Calculations on Bi2InRhO6 [P21/c] with r2SCAN yield a calculated least direct gap of 1.28 eV and a calculated band gap with spin-orbit coupling of 1.15 eV.